Computed values

Calculations on Cs$_2$CuF$_4$ in Cmce with r2SCAN meta-GGA yield an rms displacement u$_{rms}$ of F along [100] at T = 298 K of 0.132 Å, an RMS atomic displacement (F, b axis, 298 K) of 0.147 Å and a square root of the c-axis mean-square displacement (MSD) of F at 298 K of 0.147 Å. With r2SCAN meta-GGA, we obtain for SrCaAg$_2$As$_2$ in P$\bar{3}$m1 a square root of the c-axis mean-square displacement (MSD) of Sr at 298 K of 0.097 Å, a 298 K rms displacement ⟨u_⊥c²⟩^(1/2) of strontium atoms of 0.108 Å, a square root of the c-axis mean-square displacement (MSD) of Ca at 298 K of 0.101 Å, a 298 K rms displacement ⟨u_⊥c²⟩^(1/2) of calcium atoms of 0.119 Å, a square root of the c-axis mean-square displacement (MSD) of Ag at 298 K of 0.151 Å and a 298 K rms displacement ⟨u_⊥c²⟩^(1/2) of silver atoms of 0.103 Å. With r2SCAN meta-GGA, we obtain for La$_2$ZnTi$_2$O$_8$ in P$\bar{4}$m2 a square root of the c-axis mean-square displacement (MSD) of O at 298 K of 0.094 Å and a 298 K rms displacement ⟨u_⊥c²⟩^(1/2) of oxygen atoms of 0.085 Å. Calculations on Ca3Ce2ZrN6 in C2/m with r2SCAN meta-GGA yield an rms displacement u$_{rms}$ of Zr along [100] at T = 298 K of 0.062 Å, an RMS atomic displacement (Zr, b axis, 298 K) of 0.063 Å, a square root of the c-axis mean-square displacement (MSD) of Zr at 298 K of 0.071 Å, an rms displacement u$_{rms}$ of N along [100] at T = 298 K of 0.081 Å, an RMS atomic displacement (N, b axis, 298 K) of 0.081 Å and a square root of the c-axis mean-square displacement (MSD) of N at 298 K of 0.077 Å. Calculations on Mn3O8Sr2Y in P4/mmm with r2SCAN+U yield a square root of the c-axis mean-square displacement (MSD) of O at 298 K of 0.101 Å and a 298 K rms displacement ⟨u_⊥c²⟩^(1/2) of oxygen atoms of 0.083 Å. Calculations on YH$_2$Br in P$\bar{3}$m1 with r2SCAN+rVV10 yield a square root of the c-axis mean-square displacement (MSD) of Y at 298 K of 0.093 Å, a 298 K rms displacement ⟨u_⊥c²⟩^(1/2) of yttrium atoms of 0.075 Å, a square root of the c-axis mean-square displacement (MSD) of H at 298 K of 0.166 Å, a 298 K rms displacement ⟨u_⊥c²⟩^(1/2) of hydrogen atoms of 0.143 Å, a square root of the c-axis mean-square displacement (MSD) of Br at 298 K of 0.096 Å and a 298 K rms displacement ⟨u_⊥c²⟩^(1/2) of bromine atoms of 0.100 Å. Calculations on Ba(OH)$_2$·3H$_2$O in Pnma with r2SCAN+rVV10 yield an rms displacement u$_{rms}$ of H along [100] at T = 298 K of 0.168 Å, an RMS atomic displacement (H, b axis, 298 K) of 0.162 Å and a square root of the c-axis mean-square displacement (MSD) of H at 298 K of 0.181 Å. Calculations on Sr$_2$Bi$_2$O$_5$ in P2$_1$/c with r2SCAN meta-GGA yield an rms displacement u$_{rms}$ of O along [100] at T = 298 K of 0.115 Å, an RMS atomic displacement (O, b axis, 298 K) of 0.110 Å and a square root of the c-axis mean-square displacement (MSD) of O at 298 K of 0.111 Å.